Calculated properties

Formula	Symmetry	System	Method	Result
P4/mmm MnPt(001) on P4/nmm AgLaOS(001)	-	-	r2SCAN+rVV10	shortest interatomic distance across the interface 2.79 Å; dipole-induced potential shift at the interface 1.05 eV
HfFeIrAl	No. 216	-	DFT-r2SCAN	isochoric specific heat capacity (298 K) 0.201 kJ/(kg K)
BaPt2Cu3	No. 191	-	DFT-r2SCAN	main component Vzz of the EFG tensor at Ba 19.1 ×10²¹ V/m²; asymmetry parameter of the electric field gradient at Ba 0.00; magnitude of CQ(Ba) 109 MHz; highest nuclear quadrupole resonance frequency of barium 54.5 MHz; main component Vzz of the EFG tensor at Cu 6.55 ×10²¹ V/m²; asymmetry parameter of the electric field gradient at Cu 0.15
Ca3Au4Al7	C2/m	-	DFT-r2SCAN	ΔHf -0.62 eV per atom
TiCuSi2 (100) surface	No. 129	top layer TiCuSi2, then TiCuSi2	DFT-r2SCAN	azimuthally averaged tensile surface stress 1.2 N/m
PtVS2	P63/mmc	-	DFT-r2SCAN	main component Vzz of the EFG tensor at V -5.47 ×10²¹ V/m²; asymmetry parameter of the electric field gradient at V 0.00; magnitude of CQ(V) 6.87 MHz; highest nuclear quadrupole resonance frequency of vanadium 1.47 MHz; main component Vzz of the EFG tensor at S 3.58 ×10²¹ V/m²; asymmetry parameter of the electric field gradient at S 0.00
In3Ga5Sb8	No. 160	-	PBE0-1/3+SOC	calculated Eg^dir 0.942 eV
Rb3NaAu2Sb2	No. 6	-	r2SCAN+rVV10 shifted to the HSE06 gap	calculated onset–gap separation (E_onset − E_gap) 0.41 eV; photon energy hν at the 10 per micron onset of direct absorption 2.24 eV; direct absorption coefficient at 589 nm 3.0 per μm; photovoltaic efficiency limit of a 0.5 μm film from direct optical transitions 23.5 %
K2S3	Cmc21	electrons	r2SCAN + SOC	thermopower at 900 K for a doping level of 1e+18 cm⁻³ -640 uV/K; thermopower at 900 K for a doping level of 1e+19 cm⁻³ -442 uV/K; thermopower at 900 K for a doping level of 1e+20 cm⁻³ -249 uV/K; thermopower at 900 K for a doping level of 1e+21 cm⁻³ -82 uV/K
C12H18N4NiO3	P-1	-	r2SCAN+rVV10 shifted to the HSE06 gap	photon energy hν at the 1 per micron onset of direct absorption 3.29 eV; calculated onset–gap separation (E_onset − E_gap) 0.06 eV; photon energy hν at the 10 per micron onset of direct absorption 3.49 eV; direct absorption coefficient at 589 nm 0.00 per μm; photovoltaic efficiency limit of a 0.5 μm film from direct optical transitions 2.3 %
MgMnI4	No. 12	-	DFT-HSE06	largest magnitude of the magnetisation integrated over one Mn-centred atomic sphere 4.63 Bohr magnetons
silver pyrotungstate	No. 2	Cl_O defect, crystallographic site 2i, (x, y, z) = (0.17, 0.51, 0.7)	r2SCAN with HSE06 band edges	0–0 transition energy for hole capture starting from charge state 0 2.12 eV; Franck-Condon shift dFC for capture of a hole by a center of charge 0 0.54 eV; average phonon energy ⟨ħω⟩ for hole trapping at a defect of charge 0 80 meV; lower bound on the Huang–Rhys factor S for hole capture in charge state 0 6.8; classical activation energy for non-radiative capture of a hole by the defect with charge 0 1.14 eV; vertical emission energy for radiative hole capture by the 0 state 1.57 eV